formula, space group, method, result
Mg4Ni2Sn5, P2/m, r²SCAN, mean atomic volume 21 Å3/atom
Ba2PdUS6, C2/m, r2SCAN+rVV10, E_above_hull 63 meV atom⁻¹; cohesive energy 4.95 eV/atom; volumetric mass density 5.45 g cm⁻³; formation energy E_f calculated with spin–orbit coupling (SOC) -1.628 eV/atom
Fe10OF19, Amm2, r2SCAN+U, a-axis hole effective mass 8.3 m₀
C14H14N4O3, P-1, HSE, "calculated smallest direct band-gap energy Eg,dir 2.27 eV; calculated energy gap including spin-orbit interaction 2.20 eV"